Simulation summary

| formula | space group | functional | result |
|---|---|---|---|
| FeV3O8 | Cm | HSE06 hybrid DFT | calculated band gap 2.07 eV |
| AgBiMo₂O₈ | I4̄m2, no. 119 | r2SCAN with spin–orbit coupling | undoped conductivity over relaxation time (900 K) 0.00011 ×10¹⁸ per Ω m s |